* Ti3Co2NiSi3 (Amm2): SCAN density of states within about 0.4 eV of the Fermi level 0.645 states/eV per atom
* NbCoB3 (Cmcm): a learned potential, quasi-harmonic to first order, on a structure that the potential relaxed and DFT didn't thermal expansion along c at 300 K by a learned potential 4.9 10⁻⁶/K
* CsFeF3 (Imm2): DFT (PBE) net moment 0.80 μB/atom; vs lab value: CsFeF3 (6H hexagonal perovskite, P63/mmc): saturation moment per atom = 0.262 μB (4.2 K)
* NaCa3LaSb4 (P21), non-spin-polarized: r²SCAN+rVV10 energy of formation -1.14 eV/atom
* AlNbAs2Br2 (Pm): PBE+D3(BJ) shear modulus (Hill average) 10.72 GPa, Young's modulus (Hill average) 27.45 GPa
* ZrVC2 (P4/mmm): r2SCAN meta-GGA elastic constant C13 116.8 GPa, elastic constant C33 543.6 GPa, elastic constant C44 170.9 GPa, Drude plasma energy (mean over directions) 4.669 eV, Drude plasma energy (in the basal plane) 4.105 eV, Drude plasma energy (along c) 5.631 eV
* Nb9O18I10 (P-1): r²SCAN+rVV10 energy of formation -2.15 eV/atom
* perovskite caesium calcium fluoride: revPBE volume 20.3 Å³/atom